First-principles data

| Formula | Space group | Theory | Result |
|---|---|---|---|
| monoclinic Mn$_2$SnBr$_6$ | C2/m | HSE06 | calculated direct gap E$_g$^dir 3.53 eV; calculated band-gap energy (incl. SOC) 3.16 eV |
| monoclinic TlHgPS$_4$ | P2$_1$/m | HSE06 | calculated direct gap E$_g$^dir 2.11 eV; calculated band-gap energy (incl. SOC) 1.94 eV; calculated smallest direct gap including spin–orbit coupling (SOC) 2.07 eV |